DFT results

DFT-PBE run on fcc Pt finished: conventional cell volume = 62.41 Å³, number of atoms in the cell = 4